Cu2ZnGeTeS3 (Cm) | HSE06 hybrid DFT | magnetic moment 0.00 μB/atom
Gd2PdAuSe5 (P21/c) | r²SCAN+rVV10 (remark: the magnetic order is undecided) | magnetic moment 0.00 μB/atom
intermetallic TaFeCoGa (F-43m) | r2SCAN meta-GGA | magnetic moment 0.00 μB/atom
Sr3NiO4 (strontium nickel oxide) (R-3c) | LDA+U | magnetic moment 0.25 μB/atom
ordered Ta0.5Nb0.5Co3 (Pmm2) | r2SCAN meta-GGA | magnetic moment 0.00 μB/atom
Li2MnUSe4 (P2/m) | r2SCAN meta-GGA | magnetic moment 0.88 μB/atom
NiGeSb2 (P21/c) | r2SCAN meta-GGA | magnetic moment 0.00 μB/atom
FeSi-type CrSi | r2SCAN meta-GGA | magnetic moment 0.29 μB/atom
SrLaC4 (strontium lanthanum carbide) (C2/m) | r2SCAN meta-GGA | magnetic moment 0.00 μB/atom
SrAmTiO4 (strontium americium titanium oxide) (I4mm) | r²SCAN+U | magnetic moment 0.00 μB/atom
Li4PuO4 (lithium plutonium oxide) (C2/m) | r2SCAN meta-GGA | magnetic moment 0.00 μB/atom
Sr4InGa (P-1) | r2SCAN meta-GGA | magnetic moment 0.00 μB/atom
Cu8ScGa7O16 (copper scandium gallium oxide) (C2/m) | r2SCAN meta-GGA | magnetic moment 0.00 μB/atom
NpAs2 (neptunium arsenide) (P4/nmm) | r2SCAN meta-GGA | magnetic moment 0.00 μB/atom
TlReBr6 (C2/c) | r²SCAN+rVV10 | magnetic moment 0.25 μB/atom
NaBaAgVSe4 (I-4) | r2SCAN meta-GGA | magnetic moment 0.12 μB/atom
A15 Nb3Au | AM05 | magnetic moment 0.00 μB/atom
AgCdAlTe3 (silver cadmium aluminum telluride) (I-42d) | r2SCAN meta-GGA | magnetic moment 0.00 μB/atom
Ti3Cr3GaGe2 (titanium chromium gallium germanide) (P-62m) | r2SCAN meta-GGA | magnetic moment 0.52 μB/atom
YNiTe2 (P2/m) | r²SCAN+rVV10 | magnetic moment 0.00 μB/atom
Ra2SrPuO6 (radium strontium plutonium oxide) (P21/c) | r2SCAN meta-GGA | magnetic moment 0.00 μB/atom
BaVO3 (barium vanadium oxide) (P21/m), in the SrVO3 lattice | r2SCAN meta-GGA | magnetic moment 0.20 μB/atom
NiOF3 (C2/m), uniaxial [010] strain of -2.4% | HSE06 hybrid DFT (remark: doubtful: the run may have ended in a false, metastable or unconverged electronic or spin state) | magnetic moment 0.40 μB/atom
BaMnAsO6 (P312) | r²SCAN+U | magnetic moment 0.22 μB/atom